Within DFT (PBEsol), scheelite-type scandium orthovanadate (ScVO4) is found to have a lowest optical phonon at the zone centre (negative if imaginary) of 170.9 cm⁻¹, a mean linear thermal expansion coefficient at 300 K of 6.708 10⁻⁶/K, a mean Grüneisen parameter at 300 K of 1.157, a heat capacity at constant pressure at 300 K of 111.00 J/(mol K) and an entropy at 298.15 K of 102.96 J/(mol K). In the lab, ScVO4 (zircon, I41/amd) shows a linear thermal expansion coefficient of 12.95 10⁻⁶/K (along c, 293 to 1473 K, high-temperature XRD).
Ni2Pd6Pt in C2/m, no. 12 was studied in DFT (r2SCAN), where its energy above hull equals 31 meV/atom, its cohesive energy equals 4.41 eV/atom, its states at Fermi level equals 0.90 per eV per atom, its unenhanced Sommerfeld coefficient equals 19.08 mJ/(mol K²), its density equals 12.36 g/cm³ and its formation energy with spin-orbit coupling equals -0.011 eV/atom.
MgPtCuZn in F-43m, no. 216 was studied in DFT (r2SCAN), where its energy above hull equals 61 meV/atom, its cohesive energy equals 3.65 eV/atom, its states at Fermi level equals 0.30 per eV per atom, its unenhanced Sommerfeld coefficient equals 2.84 mJ/(mol K²), its density equals 10.14 g/cm³ and its formation energy with spin-orbit coupling equals -0.438 eV/atom.
MgRu2Al3 in P4/mmm was studied in PBEsol+DMFT, where its electronic heat capacity coefficient γ equals 3.288 mJ/(mol K²).
Within PBEsol+DMFT, V3Zn6Al2Ga in C2/m, no. 12 is found to have an electronic heat capacity coefficient γ of 13.87 mJ/(mol K²).
Within DFT (r2SCAN), Sc3RuIr2Ge3 in Amm2, no. 38 is found to have an energy above hull of 6 meV/atom, a cohesive energy of 5.89 eV/atom, a states at Fermi level of 0.34 per eV per atom, an unenhanced Sommerfeld coefficient of 7.20 mJ/(mol K²), a density of 9.47 g/cm³ and a formation energy with spin-orbit coupling of -0.960 eV/atom.
Within PBEsol+DMFT, A15 Mo3Sn in Pm-3n, no. 223 is found to have an electronic heat capacity coefficient γ of 6.408 mJ/(mol K²).
YTa3O9 in P21/m, no. 11 was studied in r²SCAN, quasi-harmonic to first order, at constant pressure, with the electrons' part, if any, where its heat capacity at constant pressure at 300 K by r2SCAN equals 247 J/(mol K).